K₄OsO₄ [C2/m, #12] by DFT-HSE06 → largest absolute integrated magnetization in any Os atomic sphere 0.84 Bohr magnetons, largest absolute integrated magnetization in any O atomic sphere 0.14 Bohr magnetons
Sr₂La₂CoFeO₈ [Pm, #6] by r2SCAN+U → avg. Bader charge (Sr) 1.58 e, avg. Bader charge (La) 2.11 e, avg. Bader charge (Co) 1.52 e, avg. Bader charge (Fe) 1.88 e, avg. Bader charge (O) -1.35 e
MoB (001) [I4₁/amd] on Ca₄As₂O (001) [I4/mmm] by r2SCAN+rVV10 → d_min (film–substrate) 2.85 Å, interface dipole (ID) 1.65 eV
CsGdAuTe₃ [Cmcm, #63] by r2SCAN+rVV10 → cesium electric field gradient (V_zz) 4.91 ×10²¹ V/m², asymmetry parameter η of the Cs EFG tensor 0.46, magnitude of e²qQ/h at the Cs site 0.407 MHz, highest Cs NQR frequency 0.085 MHz, gadolinium electric field gradient (V_zz) -6.14 ×10²¹ V/m², asymmetry parameter η of the Gd EFG tensor 0.69